[r²SCAN+rVV10] orthorhombic Ca3SbP (space group #59): hole effective mass along the b axis = 0.29 m₀, a-axis hole effective mass = 2.2 m₀, c-axis hole effective mass = 5.0 m₀
[r²SCAN+rVV10] triclinic C12H12FNO3 (space group #2): m*_h (7° off [111]) = 1.1 m₀, effective mass of holes at 23° to the b-axis = 14 m₀